Computed values

r²SCAN+rVV10 predicts that monoclinic UTl₂KCl₈ [P2/m] has a cell volume V (12 atoms) of 392.0 Å³.

HSE06 gives cubic GaIrFeHf [F-43m] a conventional cell volume of 231.9 Å³ and a number of formula units Z of 4.

r2SCAN predicts that triclinic CsSbBrF₃ [P-1] has a cell volume V (12 atoms) of 299.3 Å³.

SevenNet-l3i5 (machine-learned potential) gives rock-salt MgS [Fm-3m] a conventional cell volume (8 atoms) of 142.9 Å³.

r²SCAN+U predicts that triclinic Fe₅P₄O₁₆ [P-1] has a volume of the conventional unit cell (Z = 1) of 287.2 Å³.

MS-PBEl gives cubic Mn₄N [Pm-3m] (remark: doubtful) a volume of the conventional unit cell (5 atoms) of 61.68 Å³.

r2SCAN gives Cd6Zr7Tc(BO3)14 [R-3] a cell volume (hexagonal axes) of 2314 Å³ and a number of atoms in the cell of 210.

r²SCAN+U predicts that tetragonal MnCu₂Cl₄ [I-4] has a unit-cell volume (Z = 2) of 364.6 Å³.

r2SCAN gives monoclinic PtIrP₃S [P2₁] a cell volume V of 185.2 Å³ and a number of atoms in the cell of 12.

HSE06 gives TmAl3C3 [P63/mmc] a cell volume (14 atoms) of 170.7 Å³.

HSE06 predicts that rhombohedral SnTh₂NiF₄ [R3m] has a cell volume (hexagonal axes, 24 atoms) of 381.8 Å³.

r²SCAN+rVV10 gives 1T-TiS₂ a unit cell volume of 57.78 Å³, a number of atoms in the cell of 3 and a volume per atom of 19.26 Å³.